compound  symmetry  functional  result
C10H6I2N2O4  No. 2  r2SCAN+D4  unit-cell volume (Z = 1) 317.7 Å³
K3HgInS4  P212121  r2SCAN meta-GGA  unit-cell volume 1044 Å³; number of atoms in the cell 36
Mg3Cd4HgSe8  No. 6  DFT-LDA  unit-cell volume 423.4 Å³; number of formula units Z 1; volume per atom 26.46 Å³
K5H4F  C2/m  DFT (PBEsol)  unit-cell volume (20 atoms) 422.6 Å³
Hg2CoPd3Se6  No. 164  r2SCAN meta-GGA  unit-cell volume 245.6 Å³; number of atoms in the cell 12; volume per atom 20.47 Å³
BeMgSn2Sb4  No. 121  PBE0  unit-cell volume 494.3 Å³; number of atoms in the cell 16
Bi2O2Te (bismuth oxytelluride)  No. 139  DFT (PBE)  unit-cell volume (Z = 2) 207.6 Å³
InAl2N3  No. 119  DFT (PBEsol)  unit-cell volume (Z = 2) 143.7 Å³; volume per atom 11.97 Å³
Mg11ZnP4N4  P1  r2SCAN meta-GGA  unit-cell volume (20 atoms) 285.6 Å³
RuIrSb2  No. 11  r2SCAN meta-GGA  unit-cell volume (Z = 2) 149.9 Å³; volume per atom 18.74 Å³
ZrPtZn2  No. 216  DFT-LDA  unit-cell volume 245.7 Å³; number of atoms in the cell 16
wurtzite-derived Mg2SbN3  No. 36  r2SCAN+rVV10  unit-cell volume 321.8 Å³; number of formula units Z 4
SrMgPd  P-62m  r2SCAN meta-GGA  unit-cell volume 224.5 Å³; number of atoms in the cell 9; volume per atom 24.94 Å³
Ta16Cu2Au2AlGa3  No. 97  r2SCAN meta-GGA  unit-cell volume (48 atoms) 815.3 Å³
ordered Ga0.5Al0.5P  No. 10  r2SCAN meta-GGA  unit-cell volume (8 atoms) 165.8 Å³
YbPd5Ga2  No. 139  r2SCAN meta-GGA  unit-cell volume (16 atoms) 252.2 Å³
Sr2ZrTiO6  No. 87  r2SCAN meta-GGA  unit-cell volume 259.1 Å³; number of atoms in the cell 20
Ba2ZnCuP2  No. 187  vdW-DF-cx  unit-cell volume 139.9 Å³; number of formula units Z 1; volume per atom 23.31 Å³
Ag2Pt2US6  No. 12  r2SCAN meta-GGA  unit-cell volume 458.5 Å³; number of formula units Z 2
Ca4Cr3VO16  No. 21  r2SCAN+U  unit-cell volume (Z = 2) 661.4 Å³
Cd2Mg2S3Te  No. 156  DFT (PBE)  unit-cell volume 214.2 Å³; number of atoms in the cell 8
rock-salt barium oxide  -  r2SCAN meta-GGA  unit-cell volume (Z = 4) 170.4 Å³; volume per atom 21.30 Å³
Ba3Sr6La6Al6Re4O35  No. 12  r2SCAN meta-GGA  unit-cell volume (120 atoms) 1538 Å³
Sr2ZrOsO6  P4/mmm  DFT (PBEsol)  unit-cell volume 129.9 Å³; number of atoms in the cell 10